| crystal | symmetry | functional | remark | result |
|---|---|---|---|---|
| monoclinic KO3Cl | P21/m | HSE | - | conventional cell volume (10 atoms) 179.6 Å³ |
| RbSnSb | R3m | vdW-DF2 | - | conventional cell volume (hexagonal axes) 391.2 Å³; number of formula units Z 3 |
| SrNa2Se2 | P-3m1 | GGA-PBEsol | - | conventional cell volume (5 atoms) 135.9 Å³ |
| BaMnO3 (barium manganite) | P63mc | r²SCAN+D4 | - | conventional cell volume (10 atoms) 134.6 Å³; volume per atom 13.46 Å³ |
| MnS | Fm-3m | r²SCAN | doubtful | conventional cell volume 142.3 Å³; number of formula units Z 4 |
| NaVO3 (sodium metavanadate) | R-3 | GGA-PBEsol | - | conventional cell volume (hexagonal axes) 340.2 Å³; number of formula units Z 6 |
| VMoSb4 | Cm | r²SCAN | - | conventional cell volume (12 atoms) 257.3 Å³; volume per atom 21.44 Å³ |
| YMnO3 (yttrium manganite) | P63cm | BLYP | - | conventional cell volume 387.9 Å³; number of formula units Z 6 |
| LiCrS2 | P-3m1 | r²SCAN | - | conventional cell volume 62.80 Å³; number of atoms in the cell 4 |
| MoF5 | C2/m | OFR2 | - | conventional cell volume (48 atoms) 675.4 Å³ |
| SrAg4Sb2 | R-3m | r²SCAN+rVV10 | - | conventional cell volume (hexagonal axes) 483.4 Å³; number of formula units Z 3 |
| AlGeTe | P-3m1 | r²SCAN+rVV10 | - | conventional cell volume (6 atoms) 168.4 Å³ |
| CaY3Bi4 | P2/c | r²SCAN | - | conventional cell volume (16 atoms) 515.1 Å³ |
| Mo2SSe3 | Cm | r²SCAN+rVV10 | - | conventional cell volume 500.6 Å³; number of formula units Z 4 |
| La2GaTe | Cmcm | r²SCAN+rVV10 | - | conventional cell volume (16 atoms) 497.1 Å³ |
| Ga2Al3Sb5 | C2 | PET-OMat-S (machine-learned potential) | - | conventional cell volume 603.1 Å³; number of atoms in the cell 20 |
| Na3TaO4 (sodium orthotantalate) | C2/m | GGA-PBEsol | - | conventional cell volume 189.0 Å³; number of formula units Z 2; volume per atom 11.82 Å³ |
| AgInZnSiTe4 | I-4 | GGA-PBEsol | - | conventional cell volume (16 atoms) 516.3 Å³ |
| Nb2Co2In | P4/mbm | r²SCAN | - | conventional cell volume (Z = 2) 151.6 Å³; volume per atom 15.16 Å³ |
| Se (selenium) | C2/m | PBE+D3 | - | conventional cell volume 135.3 Å³; number of atoms in the cell 6 |
| NiPt5 | C2/m | r²SCAN | - | conventional cell volume (12 atoms) 176.9 Å³; volume per atom 14.74 Å³ |
| MnO (manganese(II) oxide) | Cmc21 | r²SCAN | - | conventional cell volume (Z = 4) 102.7 Å³ |
| cubic rubidium hexaiodostannate | - | revTPSS | - | conventional cell volume 1620 Å³; number of atoms in the cell 36 |
| TaNi5 | P-62m | r²SCAN | - | conventional cell volume 69.13 Å³; number of formula units Z 1 |